Calculated properties

r2SCAN+U gives NiCr(BO₃)₂ (No. 1) a volumetric mass density of 4.05 g cm⁻³ and a formation energy with respect to competing phases of 103 meV atom⁻¹.